Simulation summary

Ru2Ca2B2C [C2/m] by r²SCAN -> states at the Fermi level 0.56 per eV per atom
RhYB4 [Pbam] by GGA-PBEsol -> electron phonon coupling lambda 0.41, three lowest branches share of lambda 4 %, superconducting temperature 0.86 K, superconducting temperature anisotropic 1.0 K, superconducting temperature by McMillan's formula 1.0 K, superconducting temperature by Allen and Dynes formula 1.0 K
Sc2Cu2Sr3O5S2 [I4/mmm], hole transport by r²SCAN + SOC -> Seebeck coefficient at 300 K (doping 1e+18 per cm³) 625 μV/K, Seebeck coefficient at 300 K (doping 1e+19 per cm³) 427 μV/K, Seebeck coefficient at 300 K (doping 1e+20 per cm³) 234 μV/K, Seebeck coefficient at 300 K (doping 1e+21 per cm³) 61 μV/K
ZrAsSe [C2/m] by DFT-LDA -> volume 19.5 Å³/atom
GaCu2Y2 [Cmmm] by WC -> density of states within about 0.2 eV of the Fermi level 0.706 states/eV per atom
η-Sn4Au [Ccce], rhodium dissolved at low concentration by r²SCAN (remark: it replaces Au) -> heat of solution at saturation -0.34 eV, change of volume -10.9 Å³ per solute atom
Sb4Te3 [R-3m], Se-on-Te substitution (site 1 of 3), x_Se = 16.7% by rVV10 -> lattice constant a 4.372 Å, lattice constant c 84.01 Å, mean distance from the doped site to its 6 nearest neighbours 3.092 Å, change in volume per atom -2.107 %
Zn7(CN2)6(OH)F [Imm2] by r²SCAN+rVV10 -> density 3.41 g/cm³, energy above competing phases 30 meV/atom, cohesive energy 4.73 eV/atom
InAgZr4 [Cmmm] by r²SCAN -> mean Bader basin volume (Zr) 20.2 Å³, mean Bader basin volume (Ag) 24.3 Å³, mean Bader basin volume (In) 25.7 Å³
H3CdSI3 [P1] by B1WC -> calculated band gap 3.06 eV
SnGaYLa [Amm2] by r²SCAN -> magnetic moment 0.00 μB/atom
AlY2F9 [P-3m1], hole transport by r²SCAN + SOC (remark: The holes are so heavy that they may hop rather than move in bands, which the calculation assumes) -> Seebeck coefficient at 300 K (doping 1e+18 per cm³) 814 μV/K, Seebeck coefficient at 300 K (doping 1e+19 per cm³) 616 μV/K, Seebeck coefficient at 300 K (doping 1e+20 per cm³) 417 μV/K, Seebeck coefficient at 300 K (doping 1e+21 per cm³) 217 μV/K
CuCs4Sb2Cl12 [C2/m] by r²SCAN+U+rVV10 -> sizes of spin moments (with spin-orbit coupling, Cu) 0.41 μB
InSiSe3 [C2/m], Br-on-Se substitution, 4i site, fractional coordinates 0.31, 0, 0.39, growth regime where this defect forms most readily by r²SCAN+rVV10 with HSE06 band edges -> formation energy with Fermi level in mid gap 0.72 eV
(Sb0.375Bi0.625)2Se3 [Pnma], disordered solid solution by HSE -> calculated gap bowing 0.15 eV
Ga8As7P [F-43m], As 3d5/2 core level by HSE -> binding energy from the valence band top 40.04 eV
RhMg2LaSr [P4/mmm] by r²SCAN -> states at the Fermi level per eV per atom of its element (Sr 4d) 0.72, states at the Fermi level per eV per atom of its element (La 5d) 0.89, states at the Fermi level per eV per atom of its element (La 4f) 0.098, states at the Fermi level per eV per atom of its element (Rh 4d) 0.30
PtRuScY [F-43m] by r²SCAN -> electrons per atom (filled shells, Y 4d) 2.2, band centre from the Fermi level (filled shells, Y 4d) -2.87 eV, electrons per atom (filled shells, Sc 3d) 1.7, band centre from the Fermi level (filled shells, Sc 3d) -2.43 eV, electrons per atom (filled shells, Ru 4d) 7.6, band centre from the Fermi level (filled shells, Ru 4d) -1.89 eV
Mg7Ca [P-6m2] by r²SCAN -> formation energy 0.02 eV/atom
TaSm3O7 [C2221] by r²SCAN -> mean Bader charge (Sm) 2.21 e, mean Bader charge (Ta) 3.03 e, mean Bader charge (O) -1.38 e
CsK2Ag3C6 [C2/m] by GGA-PBEsol -> hole mass (harmonic mean over directions) 0.956 m_e
Rb4Mg3H10 [Cmce], Cu on Mg's site, site 8f at 0 0.12 0.84 by HSE (remark: further charges may be stable) -> transition level above valence band (+3/+1) 0.67 eV, transition level below conduction band (+3/+1) 3.80 eV, transition level above valence band (+1/-1) 2.44 eV, transition level below conduction band (+1/-1) 2.03 eV
Ga5CoLa3 [P-62m] by r²SCAN -> resistivity times mean free path along worst axis 44.7 ×10⁻¹⁶ Ω m²
VFe2S3 [P21/m] by r²SCAN+rVV10 -> hole mass (along b) 1.0 m_e, hole mass (at 4° from the normal to the bc plane) 2.6 m_e, hole mass (at 4° from c) 32 m_e
Mg2Pd3Sn [P-3m1], (10-10) surface, ending in MgPd over PdSn by r²SCAN -> surface energy 1.16 J/m2
Sn2ZnMgAs4 [I-4], As monovacancy by r²SCAN+rVV10 with HSE06 band edges -> zero phonon line (hole capture at charge -1) 0.56 eV, relaxation energy (hole capture at charge -1) 0.13 eV, mean phonon energy (hole capture at charge -1) 17 meV, lower bound on the Huang Rhys factor (hole capture at charge -1) 7.8, classical barrier to nonradiative capture (hole capture at charge -1) 0.34 eV, emission peak if radiative (hole capture at charge -1) 0.42 eV
BiTeCl/PtO2 heterobilayer by r²SCAN+rVV10 -> binding energy 12.20 meV/Å², spacing 2.887 Å
GdIr2Si2 [P4/nmm] by r²SCAN -> largest spin moment within a sphere 7.09 μB
C16H22CdN4O8 [P-1], hole transport by r²SCAN + SOC -> Seebeck coefficient at 600 K (doping 1e+18 per cm³) 692 μV/K, Seebeck coefficient at 600 K (doping 1e+19 per cm³) 493 μV/K, Seebeck coefficient at 600 K (doping 1e+20 per cm³) 294 μV/K, Seebeck coefficient at 600 K (doping 1e+21 per cm³) 94 μV/K
Zr5Pt3 [P63/mcm] by r²SCAN -> electrons per atom (filled shells, Zr 4d) 3.0, band centre from the Fermi level (filled shells, Zr 4d) -2.16 eV, electrons per atom (filled shells, Pt 5d) 8.8, band centre from the Fermi level (filled shells, Pt 5d) -4.09 eV
HfO2, Ta migration by the vacancy mechanism, polar orthorhombic, on Hf's site, paired with a vacancy of Hf, charge -3 by r²SCAN (remark: this method missed its lab check) -> migration barrier (along [0 0 1]) 2.75 eV
RbCs3Br4 [Im-3m] by DFT-LDA -> electron effective mass 0.32 m_e